Calculated properties

Formula; Symmetry; System; experimental value; Functional; Remark; Result
As4Se3Te3; Cm; -3% biaxial strain in the (100) plane; unstrained As2Se1.5Te1.5 (alloy, amorphous): optical gap = 0.94 eV (optical absorption edge); GW (G0W0 from r2SCAN); -; calculated E_g 0.64 eV
La2O2Zn; I4/mmm, #139; -; -; r²SCAN; -; "ρ 5.69 g/cm^3; E_hull (compound itself excluded from the hull) 92 meV/atom; cohesive energy E_c 5.49 eV/atom; N(E_F) 0.50 per eV per atom"
Fr3Cs3H2F4; C2/m; -; -; r2SCAN+SOC; doubtful: it includes the strain energy of another functional's geometry; ΔH_f -1.95 eV/atom
ordered Hf0.25Zr0.75; P6_3/mmc, #194; -; -; r²SCAN; -; DOS at the Fermi level 0.70 per eV per atom
BaO6PuRh; P-31c, #163; -; -; r²SCAN; -; "in-plane (ab) hole effective mass 3.5 mₑ; m_h* along c 3.3 mₑ"
CaFGe; R-3m, #166; -; -; r²SCAN; -; "1D u_rms(Ca) at 298 K 0.096 Å; 1D u_rms(Ge) at 298 K 0.086 Å; 1D u_rms(F) at 298 K 0.106 Å"
In2MgTi5; Amm2, #38; -; -; r²SCAN; -; ρ 5.40 g/cm^3
Er2F3LiO8S2; Pbcn, #60; -; -; r²SCAN; -; "average volume of lithium atoms by Bader partitioning 3.4 Å3; average volume of erbium atoms by Bader partitioning 12.0 Å3; average volume of sulfur atoms by Bader partitioning 3.3 Å3; average volume of oxygen atoms by Bader partitioning 14.5 Å3; average volume of fluorine atoms by Bader partitioning 12.1 Å3"
Al7La; Fm-3m, #225; -; -; r²SCAN; -; "CIE L* 89; a* -2; CIE 1976 b* coordinate -4; CIE 1976 a,b chroma 4"
MoB2S4; R-3m; -; -; r2SCAN+rVV10; -; bulk elastic modulus 59 GPa
Ba3Fe4Pd2As6; I4/mmm; double counting: fixed, bands: r2scan, kelvin: 600; -; r2SCAN+DMFT at 600 K with a fixed double counting, paramagnetic; -; band gap of the paramagnetic state from DMFT 0.0 eV
Au8Sr3; Immm, #71; -; -; r²SCAN; -; bulk elastic modulus 64 GPa
Ag6In2Sr; P4/mmm, #123; -; -; r²SCAN; -; "mean atoms-in-molecules (AIM) charge on Sr 1.42 e; mean atoms-in-molecules (AIM) charge on Ag -0.19 e; mean atoms-in-molecules (AIM) charge on In -0.15 e"
Ba3ClO10P3; Pca2_1, #29; -; -; r2SCAN shifted to the HSE06 gap; -; "threshold energy for direct absorption of 1 per micrometer 7.68 eV; calculated excess of the optical onset over the energy gap 0.64 eV; threshold energy for direct absorption of 10 per micrometer 8.23 eV; direct absorption coefficient at 589 nm 0.00 per μm; ideal solar cell efficiency η (thickness L = 0.5 μm, direct absorption) 0.0 %"
BeO4Y2; Pnma, #62; mobile electrons; -; r2SCAN+SOC; -; "maximum PF/τ at 300 K 3.1 ×10¹⁰ W/(m K² s); maximum PF/τ at 600 K 8.3 ×10¹⁰ W/(m K² s); maximum PF/τ at 900 K 14 ×10¹⁰ W/(m K² s)"
Br2F4Rb2Ru; P-1, #2; -; -; r²SCAN; -; "density of states effective mass for electrons 18 mₑ; conduction-band effective DOS at 300 K 1.9e+21 per cm³; energy distance to the next-lowest conduction band with the same spin orientation 0.01 eV; effective mass of holes 9.2 mₑ; valence-band density-of-states effective mass 8.7 mₑ; effective valence band density of states (300 K) 6.4e+20 per cm³"